Computed values

MnFeNi10 (C2/m, monoclinic)
functional: MACE-MPA-0 (machine-learned potential)
unit cell volume (Z = 2): 268.0 Å³

CsNbOS2 (P4mm)
functional: PBE
unit cell volume (5 atoms): 132.2 Å³

UAsSb (P4/nmm, tetragonal)
functional: PET-OMat-S (machine-learned potential)
unit cell volume (Z = 2): 143.7 Å³

Sc2BC2 (I4/mmm, tetragonal)
functional: r²SCAN
unit cell volume: 118.4 Å³
number of atoms in the cell: 10